Computed values

Calculations on Rb at the K position in TlKCl₂ [R3m] (1 in every 7 substituted) with PET-OMat-S (machine-learned potential) yield a substitution energy of 0.06 eV.
With HSE06, we obtain for the Sr 3d5/2 core level of Li2SrGeS4 [I-42m] a binding energy from the valence band top of 131.43 eV.
Calculations on the Sc$_\text{Hf}$–V$_\text{O}$ center in ferroelectric orthorhombic HfO$_2$ with r2SCAN yield a transition level above valence band (+2/+1) of -0.23 eV, a transition level above valence band (+1/0) of 3.26 eV, a transition level above valence band (0/-1) of 3.55 eV and a transition level above valence band (-1/-3) of 4.72 eV.
Calculations on C$_8$H$_6$BrN$_3$O$_2$ [No. 2] with r2SCAN+rVV10 yield a mean Bader charge (C) of 0.67 e, a mean Bader charge (H) of 0.17 e, a mean Bader charge (O) of -1.22 e, a mean Bader charge (N) of -1.32 e and a mean Bader charge (Br) of -0.03 e.